Formula	Symmetry	Theory	Remark	Result
GaAlPSb	Pmm2	PET-OMAD-S (machine-learned potential)	-	unit cell volume (4 atoms) 96.94 Å³; volume per atom 24.23 Å³
Li3FeO4	C2/m	r2SCAN+U	-	unit cell volume 130.1 Å³; number of formula units Z 2
gallium monoarsenide (GaAs)	P6<sub>3</sub>/mmc, no. 194	r2SCAN+D3(BJ)	-	unit cell volume 75.16 Å³; number of atoms in the cell 4
TiW	Cmmm, no. 65	DFT-PBE	-	unit cell volume 64.75 Å³; number of formula units Z 2
Suzuki-type Na<sub>6</sub>MnCl<sub>8</sub>	-	DFT (LDA)	-	unit cell volume (Z = 4) 1294 Å³
Ca3Cu2O5	Immm	DFT-PBEsol	-	unit cell volume 239.5 Å³; number of formula units Z 2
lutetium monogermanide (LuGe)	P2<sub>1</sub>/m, no. 11	PET-OMat-S (machine-learned potential)	-	unit cell volume 85.83 Å³; number of atoms in the cell 4; volume per atom 21.46 Å³
Cu<sub>2</sub>TeSe<sub>6</sub>	P-31m, no. 162	DFT-PBEsol	-	unit cell volume 180.5 Å³; number of atoms in the cell 9; volume per atom 20.06 Å³
Ti<sub>2</sub>VCN<sub>2</sub>	C2/m, no. 12	DFT (LDA)	-	unit cell volume 217.2 Å³; number of formula units Z 4; volume per atom 9.049 Å³
Sb<sub>2</sub>Ga<sub>2</sub>PAs<sub>3</sub>	R3m, no. 160	MACE-MPA-0 (machine-learned potential)	-	unit cell volume (hexagonal axes) 688.3 Å³; number of formula units Z 3
Ge<sub>2</sub>Si<sub>3</sub>	Imma, no. 74	DFT-r2SCAN	-	unit cell volume 421.3 Å³; number of formula units Z 4
BiSi<sub>2</sub>Se<sub>6</sub>	P-1, no. 2	r2SCAN+rVV10	-	unit cell volume 513.9 Å³; number of formula units Z 2
Ti<sub>3</sub>C<sub>2</sub>N	Immm, no. 71	DFT-r2SCAN	-	unit cell volume 118.7 Å³; number of atoms in the cell 12; volume per atom 9.890 Å³
GdY<sub>5</sub>	Amm2, no. 38	DFT-PBEsol	-	unit cell volume 374.7 Å³; number of atoms in the cell 12
Ba<sub>2</sub>LaSbO<sub>6</sub>	Fm-3m, no. 225	r2SCAN-L	-	unit cell volume (40 atoms) 651.1 Å³
V5Ir	Cmmm	DFT (LDA)	-	unit cell volume 152.7 Å³; number of formula units Z 2
CuCdSb	F-43m, no. 216	r2SCAN+rVV10	-	unit cell volume 247.3 Å³; number of atoms in the cell 12
tricesium monoxide (Cs<sub>3</sub>O)	P6<sub>3</sub>/mcm, no. 193	rev-vdW-DF2	-	unit cell volume 461.0 Å³; number of atoms in the cell 8
MnFe<sub>4</sub>Pt<sub>2</sub>Ni<sub>3</sub>	Pm, no. 6	DFT-PBE	-	unit cell volume (Z = 1) 126.5 Å³; volume per atom 12.65 Å³
BiCuP<sub>2</sub>Se<sub>6</sub>	R-3, no. 148	r2SCAN+rVV10	-	unit cell volume (hexagonal axes, Z = 12) 3023 Å³
MgPH<sub>2</sub>Br	I2<sub>1</sub>2<sub>1</sub>2<sub>1</sub>, no. 24	DFT-r2SCAN	-	unit cell volume (20 atoms) 469.6 Å³
CaCo<sub>2</sub>Sn<sub>7</sub>	I4/mmm, no. 139	r2SCAN+rVV10	-	unit cell volume (Z = 2) 433.6 Å³; volume per atom 21.68 Å³
HfTi2O6	C222	SevenNet-l3i5 (machine-learned potential)	-	unit cell volume (18 atoms) 391.1 Å³
Cd<sub>2</sub>PbSe<sub>2</sub>Te	P3m1, no. 156	DFT-PBEsol	-	unit cell volume 197.3 Å³; number of atoms in the cell 6
C<sub>8</sub>H<sub>26</sub>Al<sub>2</sub>N<sub>4</sub>	P-1, no. 2	r2SCAN+D3(BJ)	doubtful: the cell isn't fully relaxed	unit cell volume (Z = 1) 326.2 Å³; volume per atom 8.155 Å³
In8Al	I4/mmm	DFT (LDA)	-	unit cell volume (18 atoms) 430.2 Å³; volume per atom 23.90 Å³
Mn<sub>3</sub>Ti<sub>5</sub>N<sub>5</sub>	P4/mmm, no. 123	DFT-r2SCAN	-	unit cell volume (13 atoms) 136.2 Å³; volume per atom 10.48 Å³
Ba<sub>7</sub>H<sub>12</sub>Br<sub>2</sub>	P-6, no. 174	DFT-r2SCAN	-	unit cell volume 428.0 Å³; number of formula units Z 1
sodium bismuth disulfide (NaBiS<sub>2</sub>)	P-6m2, no. 187	PET-OMAD-S (machine-learned potential)	-	unit cell volume 116.0 Å³; number of atoms in the cell 4
Ba<sub>2</sub>Mg<sub>4</sub>PbSn<sub>3</sub>	P-4m2, no. 115	DFT-PBEsol	-	unit cell volume (Z = 1) 287.5 Å³
UPt2	I4/mmm	DFT-r2SCAN	-	unit cell volume (Z = 4) 236.4 Å³; volume per atom 19.70 Å³
C<sub>7</sub>H<sub>9</sub>N<sub>3</sub>O	P2<sub>1</sub>/c, no. 14	r2SCAN+rVV10	-	unit cell volume (Z = 4) 723.2 Å³